PBE force theorem, Monte Carlo run on Mn₂PI (P3̄m1), transition: Néel finished: Néel temperature from the magnetic force theorem = 370 K